Calculated properties

- Cu2GaAlS4 in No. 82: the study of doping limits (r2SCAN+rVV10, against HSE06's band edges) n-type Fermi-level pinning position below the conduction band edge 1.09 eV, p-type Fermi level limit above Ev -0.28 eV, lower of the n-type and p-type doping limits -0.28 eV